Compound  Space group  Functional  Result
BaCuUS4  P21/m  r2SCAN meta-GGA  number of 5p electrons per barium atom in filled states 6.0; centre of gravity of the occupied Ba 5p states with respect to the Fermi energy -12.94 eV; number of 3d electrons per copper atom in filled states 9.6; centre of gravity of the occupied Cu 3d states with respect to the Fermi energy -2.74 eV; number of 6d electrons per uranium atom in filled states 2.4; number of 5f electrons per uranium atom in filled states 2.9
InNbV4  F-43m, #216  r2SCAN meta-GGA  number of 5p electrons per indium atom in filled states 2.6; centre of gravity of the occupied In 5p states with respect to the Fermi energy -2.98 eV
AgAsMoO6  P-31c, #163  r2SCAN meta-GGA  number of 4p electrons per arsenic atom in filled states 1.1; mean energy of the filled arsenic 4p states measured from the valence band edge -6.86 eV; number of 2p electrons per oxygen atom in filled states 4.8; mean energy of the filled oxygen 2p states measured from the valence band edge -4.05 eV
Br2Ca3O4Te  Amm2, #38  r2SCAN meta-GGA  number of 2p electrons per oxygen atom in filled states 5.2; mean energy of the filled oxygen 2p states measured from the valence band edge -2.05 eV
Ca2Pt6BP  Pmmn  r2SCAN meta-GGA  number of 5d electrons per platinum atom in filled states 9.0; centre of gravity of the occupied Pt 5d states with respect to the Fermi energy -3.48 eV; number of 2p electrons per boron atom in filled states 2.8; centre of gravity of the occupied B 2p states with respect to the Fermi energy -5.07 eV; number of 3p electrons per phosphorus atom in filled states 3.6; centre of gravity of the occupied P 3p states with respect to the Fermi energy -5.35 eV
RaPb2AtF5  P4/nmm  r2SCAN meta-GGA  number of 2p electrons per fluorine atom in filled states 5.7; mean energy of the filled fluorine 2p states measured from the valence band edge -3.98 eV
LaNb3O9  C2/m  r2SCAN meta-GGA  number of 5d electrons per lanthanum atom in filled states 1.0; mean energy of the filled lanthanum 5d states measured from the valence band edge -2.81 eV; number of 4f electrons per lanthanum atom in filled states 0.2; mean energy of the filled lanthanum 4f states measured from the valence band edge -1.66 eV; number of 4d electrons per niobium atom in filled states 2.4; mean energy of the filled niobium 4d states measured from the valence band edge -3.87 eV
Br4InLiNa2  Cmcm, #63  r2SCAN+rVV10  number of 5s electrons per indium atom in filled states 1.9; mean energy of the filled indium 5s states measured from the valence band edge -2.05 eV; number of 5p electrons per indium atom in filled states 0.8; number of 4p electrons per bromine atom in filled states 5.6; mean energy of the filled bromine 4p states measured from the valence band edge -1.89 eV
Fe2PtW  P4/mmm, #123  r2SCAN meta-GGA  number of 5d electrons per tungsten atom in filled states 5.1; centre of gravity of the occupied W 5d states with respect to the Fermi energy -3.13 eV; number of 3d electrons per iron atom in filled states 6.7; centre of gravity of the occupied Fe 3d states with respect to the Fermi energy -2.81 eV; number of 5d electrons per platinum atom in filled states 8.8; centre of gravity of the occupied Pt 5d states with respect to the Fermi energy -4.66 eV
SrSnSeS  Pmm2  r2SCAN+rVV10  number of 5s electrons per tin atom in filled states 1.9; mean energy of the filled tin 5s states measured from the valence band edge -6.14 eV; number of 5p electrons per tin atom in filled states 1.8; number of 4p electrons per selenium atom in filled states 5.1; mean energy of the filled selenium 4p states measured from the valence band edge -2.96 eV; number of 3p electrons per sulfur atom in filled states 4.9
La3Ag3Bi4  I-43d  r2SCAN+rVV10  number of 6s electrons per bismuth atom in filled states 1.7; mean energy of the filled bismuth 6s states measured from the valence band edge -10.69 eV; number of 6p electrons per bismuth atom in filled states 3.7; mean energy of the filled bismuth 6p states measured from the valence band edge -2.04 eV
BiGa2InS6  C2/c, #15  r2SCAN meta-GGA  number of 6s electrons per bismuth atom in filled states 2.0; mean energy of the filled bismuth 6s states measured from the valence band edge -9.79 eV; number of 6p electrons per bismuth atom in filled states 2.1; number of 5s electrons per indium atom in filled states 0.9; mean energy of the filled indium 5s states measured from the valence band edge -6.35 eV; number of 5p electrons per indium atom in filled states 1.5
FeInNpO6  P42nm, #102  r2SCAN+U  number of 6d electrons per neptunium atom in filled states 1.6; mean energy of the filled neptunium 6d states measured from the valence band edge -3.72 eV; number of 5f electrons per neptunium atom in filled states 3.5; mean energy of the filled neptunium 5f states measured from the valence band edge -1.75 eV; number of 2p electrons per oxygen atom in filled states 4.7; mean energy of the filled oxygen 2p states measured from the valence band edge -2.55 eV
Al5CuS8 thiospinel  -  r2SCAN meta-GGA  number of 3d electrons per copper atom in filled states 9.8; mean energy of the filled copper 3d states measured from the valence band edge -1.29 eV; number of 3p electrons per aluminum atom in filled states 1.7; number of 3p electrons per sulfur atom in filled states 4.7; mean energy of the filled sulfur 3p states measured from the valence band edge -3.57 eV
PtS2SeY4  P2/m, #10  r2SCAN meta-GGA  number of 4d electrons per yttrium atom in filled states 2.1; centre of gravity of the occupied Y 4d states with respect to the Fermi energy -3.29 eV; number of 5d electrons per platinum atom in filled states 9.0; centre of gravity of the occupied Pt 5d states with respect to the Fermi energy -3.62 eV; number of 4p electrons per selenium atom in filled states 4.6; centre of gravity of the occupied Se 4p states with respect to the Fermi energy -4.73 eV
GePdRhTi  I-4m2, #119  r2SCAN meta-GGA  number of 3d electrons per titanium atom in filled states 2.8; centre of gravity of the occupied Ti 3d states with respect to the Fermi energy -2.53 eV; number of 4d electrons per rhodium atom in filled states 8.4; centre of gravity of the occupied Rh 4d states with respect to the Fermi energy -3.04 eV; number of 4d electrons per palladium atom in filled states 9.2; centre of gravity of the occupied Pd 4d states with respect to the Fermi energy -4.13 eV
Ba7Bi2O2Sn  I4/mmm, #139  r2SCAN+rVV10  number of 6s electrons per bismuth atom in filled states 1.8; mean energy of the filled bismuth 6s states measured from the valence band edge -10.21 eV; number of 6p electrons per bismuth atom in filled states 4.8; mean energy of the filled bismuth 6p states measured from the valence band edge -1.74 eV; number of 2p electrons per oxygen atom in filled states 5.3; mean energy of the filled oxygen 2p states measured from the valence band edge -3.71 eV
Al5LaMg7  Imm2, #44  r2SCAN meta-GGA  number of 5d electrons per lanthanum atom in filled states 2.8; centre of gravity of the occupied La 5d states with respect to the Fermi energy -1.85 eV; number of 4f electrons per lanthanum atom in filled states 0.2; centre of gravity of the occupied La 4f states with respect to the Fermi energy -0.95 eV; number of 3p electrons per aluminum atom in filled states 2.9; centre of gravity of the occupied Al 3p states with respect to the Fermi energy -3.14 eV
Ir9RhW2  P4/mmm, #123  r2SCAN meta-GGA  number of 5d electrons per tungsten atom in filled states 4.8; centre of gravity of the occupied W 5d states with respect to the Fermi energy -4.09 eV; number of 4d electrons per rhodium atom in filled states 8.2; centre of gravity of the occupied Rh 4d states with respect to the Fermi energy -2.89 eV; number of 5d electrons per iridium atom in filled states 7.8; centre of gravity of the occupied Ir 5d states with respect to the Fermi energy -3.90 eV
Cl9Fe2Rb3  P-3m1, #164  r2SCAN+U+rVV10  number of 4p electrons per rubidium atom in filled states 6.0; mean energy of the filled rubidium 4p states measured from the valence band edge -8.49 eV; number of 3d electrons per iron atom in filled states 5.8; mean energy of the filled iron 3d states measured from the valence band edge -5.70 eV; number of 3p electrons per chlorine atom in filled states 5.6; mean energy of the filled chlorine 3p states measured from the valence band edge -1.48 eV
AuGa4Ir3La2  P-4m2, #115  r2SCAN meta-GGA  number of 5d electrons per gold atom in filled states 9.5; centre of gravity of the occupied Au 5d states with respect to the Fermi energy -5.52 eV; number of 4s electrons per gallium atom in filled states 1.2; centre of gravity of the occupied Ga 4s states with respect to the Fermi energy -7.01 eV; number of 4p electrons per gallium atom in filled states 2.1; centre of gravity of the occupied Ga 4p states with respect to the Fermi energy -3.43 eV
Cu4MoO16W3  P1, #1  r2SCAN+U  number of 3d electrons per copper atom in filled states 9.1; mean energy of the filled copper 3d states measured from the valence band edge -3.25 eV; number of 5d electrons per tungsten atom in filled states 3.0; mean energy of the filled tungsten 5d states measured from the valence band edge -4.34 eV; number of 4d electrons per molybdenum atom in filled states 3.3; mean energy of the filled molybdenum 4d states measured from the valence band edge -4.38 eV
Al3Hf3MnSi2  P-62m, #189  r2SCAN meta-GGA  number of 3p electrons per silicon atom in filled states 3.0; centre of gravity of the occupied Si 3p states with respect to the Fermi energy -4.06 eV
Ga4Pt4Rh5  I4/m, #87  r2SCAN meta-GGA  number of 4d electrons per rhodium atom in filled states 8.3; centre of gravity of the occupied Rh 4d states with respect to the Fermi energy -2.51 eV; number of 5d electrons per platinum atom in filled states 9.0; centre of gravity of the occupied Pt 5d states with respect to the Fermi energy -3.39 eV; number of 4s electrons per gallium atom in filled states 1.1; centre of gravity of the occupied Ga 4s states with respect to the Fermi energy -7.56 eV